DFT results

## ZrSi5C3Ge3 (space group Pm, #6)
PET-OMAD-S (machine-learned potential) results
cell volume: 183.8 Å³
number of atoms in the cell: 12

## In2Ga3Sb5 (space group Imm2)
PBEsol results
volume of the conventional unit cell: 617.3 Å³
number of formula units Z: 2

## skutterudite IrSb3
B3LYP results
cell volume V (32 atoms): 840.3 Å³

## Al4Sb3As (space group P21)
PBEsol results
volume of the unit cell: 399.0 Å³
number of formula units Z: 2

## Ga2Al2PAs3 (space group P-4m2)
SCAN results
cell volume: 177.7 Å³
number of formula units Z: 1
volume per atom: 22.21 Å³

## Ba2MnFeO6 (space group P-3m1)
r2SCAN+U results
cell volume (20 atoms): 258.4 Å³
volume per atom: 12.92 Å³

## YLiSi (space group P-62m)
PET-OMat-S (machine-learned potential) results
unit cell volume (Z = 3): 181.0 Å³

## MnGe (space group Pm-3m, #221)
r2SCAN results
unit cell volume (Z = 1): 32.53 Å³
volume per atom: 16.26 Å³

## Sc3HfTa2P6 (space group C2/m, #12)
HSE06 results
volume of the conventional unit cell: 415.4 Å³
number of atoms in the cell: 24

## Sb4As2Se3 (space group P-3m1, #164)
HSE06+D3 results
volume of the unit cell (9 atoms): 218.9 Å³

## FeCo4Pd6Cu (space group Pmm2, #25)
EAM (force field) results
conventional cell volume: 158.9 Å³
number of atoms in the cell: 12

## Co2GaAl (space group P4/mmm, #123)
PET-OMat-S (machine-learned potential) results
volume of the unit cell: 47.09 Å³
number of formula units Z: 1

## Sr3Rh4Zn2 (space group C2/m, #12)
PET-OMAD-S (machine-learned potential) results
volume of the unit cell: 386.6 Å³
number of formula units Z: 2

## KLiBeTe2 (space group P3m1)
PBEsol results
unit cell volume (Z = 1): 131.8 Å³

## hexagonal close-packed Os
r2SCAN results
cell volume V (2 atoms): 28.02 Å³
volume per atom: 14.01 Å³

## KNaCl2 (space group R-3m)
PET-OMAD-S (machine-learned potential) results
volume of the conventional unit cell (hexagonal axes): 312.0 Å³
number of atoms in the cell: 12

## VMnPd6 (space group P4/mmm, #123)
MACE-MPA-0 (machine-learned potential) results
cell volume: 120.7 Å³
number of formula units Z: 1

## GaAlP2 (space group P3m1, #156)
PET-MAD-S 1.6+D3(BJ) (machine-learned potential) results
unit-cell volume: 80.57 Å³
number of atoms in the cell: 4

## La2IrAgZn (space group P21/m, #11)
r2SCAN results
unit cell volume (Z = 2): 247.6 Å³

## zinc-blende GaN (space group F-43m)
RPBE+SOC results
unit cell volume (8 atoms): 96.21 Å³
volume per atom: 12.03 Å³

## Y2CBr2 (space group R-3m, #166)
rVV10 results
unit-cell volume (hexagonal axes, Z = 3): 359.3 Å³
volume per atom: 23.95 Å³

## In2TeSe (space group P63mc, #186)
r2SCAN+D3(BJ) results
conventional cell volume (8 atoms): 262.6 Å³

## Y3BiS6 (space group P21/m, #11)
r2SCAN+rVV10 results
unit-cell volume (Z = 2): 473.8 Å³
volume per atom: 23.69 Å³

## SrNiPdGe (space group P-6m2, #187)
SevenNet-0 (machine-learned potential) results
unit cell volume: 166.7 Å³
number of formula units Z: 2